Crystal  Symmetry  System  Theory  Substitution energy E_sub [eV]
titanium(III) sulfide  R-3  chlorine at the sulfur position (Cl_S), 1 of 18 replaced  HSE06 hybrid DFT  0.19
Ag2SeTe2  P-1  phosphorus at the tellurium position (P_Te), 1 of 14 replaced  r2SCAN meta-GGA  0.54